Simulation summary

- hexagonal ZrAsH (space group #187): DFT-r2SCAN reflectance at 450 nm 49 %, reflectance at 550 nm 52 %, reflectance at 633 nm 47 %, reflectance at 650 nm 46 %
- tetragonal Li$_2$Sc$_2$IrPdSn$_2$ (space group #115): DFT-r2SCAN reflectance at 450 nm 46 %, reflectance at 550 nm 46 %, reflectance at 633 nm 42 %, reflectance at 650 nm 41 %
- tetragonal ordered CaCu$_2$As$_{1.5}$P$_{0.5}$ (space group #115): DFT-r2SCAN reflectance at 450 nm 39 %, reflectance at 550 nm 35 %, reflectance at 633 nm 33 %, reflectance at 650 nm 36 %
- tetragonal Pd$_7$AuSe$_2$ (space group #139): DFT-r2SCAN reflectance at 450 nm 56 %, reflectance at 550 nm 58 %, reflectance at 633 nm 59 %, reflectance at 650 nm 58 %
- orthorhombic Ag$_4$PoSe (space group #38): DFT-r2SCAN reflectance at 450 nm 37 %, reflectance at 550 nm 34 %, reflectance at 633 nm 34 %, reflectance at 650 nm 34 %
- LaZn2Ga2 (space group P4/nmm): DFT-r2SCAN reflectance at 450 nm 55 %, reflectance at 550 nm 57 %, reflectance at 633 nm 56 %, reflectance at 650 nm 56 %
- AuLa₅Te₄ (space group I4/m, no. 87): r2SCAN+rVV10 reflectance at 450 nm 23 %, reflectance at 550 nm 18 %, reflectance at 633 nm 27 %, reflectance at 650 nm 31 %
- SrLa2Sn9 (space group P4/mmm): DFT-r2SCAN reflectance at 450 nm 69 %, reflectance at 550 nm 74 %, reflectance at 633 nm 77 %, reflectance at 650 nm 77 %
- rhombohedral Sc$_2$Rh$_3$In$_2$ (space group #166): DFT-r2SCAN reflectance at 450 nm 42 %, reflectance at 550 nm 50 %, reflectance at 633 nm 48 %, reflectance at 650 nm 48 %
- tetragonal VMo$_{14}$Cr (space group #123): DFT-r2SCAN reflectance at 450 nm 58 %, reflectance at 550 nm 60 %, reflectance at 633 nm 61 %, reflectance at 650 nm 61 %
- cubic ScHfZnAl (space group #216): DFT-r2SCAN reflectance at 450 nm 54 %, reflectance at 550 nm 55 %, reflectance at 633 nm 58 %, reflectance at 650 nm 58 %
- orthorhombic Sr$_4$GaSn$_3$ (space group #25): DFT-r2SCAN reflectance at 450 nm 44 %, reflectance at 550 nm 46 %, reflectance at 633 nm 42 %, reflectance at 650 nm 41 %
- Au2GeBi (space group R-3m): DFT-r2SCAN reflectance at 450 nm 81 %, reflectance at 550 nm 75 %, reflectance at 633 nm 77 %, reflectance at 650 nm 77 %
- monoclinic ordered CoTe$_{0.5}$Se$_{1.5}$ (space group #12): r2SCAN+rVV10 reflectance at 450 nm 52 %, reflectance at 550 nm 50 %, reflectance at 633 nm 49 %, reflectance at 650 nm 49 %
- orthorhombic BaIn$_2$Bi (space group #63): r2SCAN+rVV10 reflectance at 450 nm 54 %, reflectance at 550 nm 50 %, reflectance at 633 nm 45 %, reflectance at 650 nm 46 %
- trigonal Ge$_2$Sb$_2$Te$_5$: r2SCAN+rVV10 reflectance at 450 nm 74 %, reflectance at 550 nm 71 %, reflectance at 633 nm 70 %, reflectance at 650 nm 69 %
- rhombohedral Ba$_2$Au$_6$SiBi (space group #166): DFT-r2SCAN reflectance at 450 nm 55 %, reflectance at 550 nm 57 %, reflectance at 633 nm 57 %, reflectance at 650 nm 58 %
- tetragonal TlTe (space group #140): r2SCAN+rVV10 reflectance at 450 nm 51 %, reflectance at 550 nm 48 %, reflectance at 633 nm 48 %, reflectance at 650 nm 48 %
- tetragonal Zr$_2$BiSb$_2$ (space group #127): DFT-r2SCAN reflectance at 450 nm 48 %, reflectance at 550 nm 50 %, reflectance at 633 nm 52 %, reflectance at 650 nm 53 %
- CaCu3Ga2 (space group P6/mmm): DFT-r2SCAN reflectance at 450 nm 56 %, reflectance at 550 nm 55 %, reflectance at 633 nm 57 %, reflectance at 650 nm 58 %
- tetragonal ordered Ta$_{0.25}$Nb$_{0.75}$Ru (space group #123): DFT-r2SCAN reflectance at 450 nm 60 %, reflectance at 550 nm 54 %, reflectance at 633 nm 54 %, reflectance at 650 nm 54 %
- monoclinic NiAu$_6$Zn$_2$ (space group #12): DFT-r2SCAN reflectance at 450 nm 55 %, reflectance at 550 nm 73 %, reflectance at 633 nm 76 %, reflectance at 650 nm 76 %
- tetragonal ScRh$_2$PdB (space group #123): DFT-r2SCAN reflectance at 450 nm 58 %, reflectance at 550 nm 61 %, reflectance at 633 nm 59 %, reflectance at 650 nm 58 %
- hexagonal Ta$_2$SnB (space group #194): DFT-r2SCAN reflectance at 450 nm 43 %, reflectance at 550 nm 41 %, reflectance at 633 nm 43 %, reflectance at 650 nm 45 %